Simulation summary

When Hf9In2Ga in P4/mmm is calculated with DFT (r2SCAN), the unit cell volume (Z = 1) is 251.3 Å³.
We ran DFT (PBEsol) on Hg5S2Te3 in I-4m2 and found that its unit cell volume (20 atoms) is 616.1 Å³.
When Na2PtGa in F-43m is calculated with r2SCAN+rVV10, the unit cell volume (Z = 4) is 276.6 Å³ and the volume per atom is 17.29 Å³.
When Mn2Tl3SbSe6 in C2/m is calculated with r2SCAN+rVV10, the unit cell volume is 593.8 Å³ and the number of formula units Z is 2.
When MgZrIrGa in F-43m is calculated with PET-OMat-S (machine-learned potential), the unit cell volume (16 atoms) is 267.3 Å³ and the volume per atom is 16.70 Å³.
We ran DFT (PBEsol) on GaIn5As2P2Sb2 in C2 and found that its unit cell volume (24 atoms) is 676.5 Å³.
We ran DFT (r2SCAN) on Ti5Pd25Te8 in I4/m and found that its unit cell volume is 1561 Å³ and its number of atoms in the cell is 76.
When Mn2SrAs2 in P-3m1 is calculated with revPBE+D3, the unit cell volume (5 atoms) is 106.6 Å³.
We ran BLYP on CdMgTe2 in Pmn21 and found that its unit cell volume is 298.4 Å³, its number of formula units Z is 2 and its volume per atom is 37.30 Å³.
When In2S2Se in I41md is calculated with PET-MAD-S 1.6 (machine-learned potential), the unit cell volume (20 atoms) is 619.1 Å³ and the volume per atom is 30.96 Å³.
We ran r2SCAN+rVV10 on La3As2Te in Immm and found that its unit cell volume (12 atoms) is 369.4 Å³ and its volume per atom is 30.78 Å³.
When Al6BeO10 in P21/c is calculated with r2SCANh, the unit cell volume is 1168 Å³ and the number of formula units Z is 8.
When Sn3Si5 in P-43m is calculated with GFN1-xTB (tight binding), the unit cell volume is 204.7 Å³ and the number of atoms in the cell is 8.
When TbPd2As2 in I4/mmm is calculated with DFT (r2SCAN), the unit cell volume (Z = 2) is 184.4 Å³.
We ran DFT (PBEsol) on Rb2PbGe2Te4 in C2/m and found that its unit cell volume is 610.4 Å³, its number of formula units Z is 2 and its volume per atom is 33.91 Å³.
When TiSiC2 in P63mc is calculated with DFT (PBEsol), the unit cell volume (Z = 2) is 92.35 Å³.